DFT results

CsNaCeSe<sub>3</sub> [P2<sub>1</sub>/m, #11]
functional: r²SCAN+rVV10 shifted to the HSE06 gap
calculated onset–gap separation (E<sub>onset</sub> − E<sub>gap</sub>): 0.26 eV
direct absorption edge (α = 10 μm⁻¹): 2.24 eV
direct optical absorption coefficient α at λ = 589 nm: 0.63 per μm
photovoltaic efficiency limit of a 0.5 μm film from direct optical transitions: 18.0 %